Simulation summary

RbOH·2H2O (space group I4mm) | r2SCAN+D3 | conventional cell volume (18 atoms) 170.6 Å³
TiCu (space group Cmmm, No. 65) | optB88-vdW | conventional cell volume 113.8 Å³ | number of atoms in the cell 8
TlPuO3(SeO3) (space group P1, No. 1) | r2SCAN+U | conventional cell volume (9 atoms) 167.6 Å³
La2V2Ge3 (space group Cmcm, No. 63) | r2SCAN meta-GGA | conventional cell volume 609.0 Å³ | number of formula units Z 4 | volume per atom 21.75 Å³
marcasite-type OsSb2 | PET-MAD-S 1.6 (machine-learned potential) | conventional cell volume (Z = 2) 131.0 Å³ | volume per atom 21.83 Å³
Ba2AsI2 (space group C2/m, No. 12) | r2SCAN+rVV10 | conventional cell volume (20 atoms) 895.0 Å³
TaNb2N3 (space group C2/m, No. 12) | r2SCAN meta-GGA | conventional cell volume (24 atoms) 259.4 Å³
ZrNi2In (space group P63/mmc, No. 194) | r2SCAN meta-GGA | conventional cell volume (8 atoms) 127.2 Å³ | volume per atom 15.90 Å³
In5GaAs3Sb3 (space group Pmm2, No. 25) | r2SCAN meta-GGA | conventional cell volume (Z = 1) 369.0 Å³ | volume per atom 30.75 Å³
Zr2Pd3Au2 (space group C2/m, No. 12) | r2SCAN meta-GGA | conventional cell volume 240.1 Å³ | number of formula units Z 2
Li2Cu2O3 (space group P-1, No. 2) | r2SCAN meta-GGA | conventional cell volume 686.7 Å³ | number of formula units Z 10 | volume per atom 9.810 Å³
C14H22CuN4 (space group P-1, No. 2) | r2SCAN+D3(BJ)-ATM | conventional cell volume (Z = 2) 672.4 Å³